Q: What does r2SCAN+rVV10 give for CsSb2BSe5 (P-1)?
A: The cell volume V is 583.4 Å³, the number of atoms in the cell is 18 and the volume per atom is 32.41 Å³.

Task: estimate the DFT (r2SCAN) result for InB4P5 (Imm2).
Answer: unit-cell volume 277.2 Å³ and number of formula units Z 2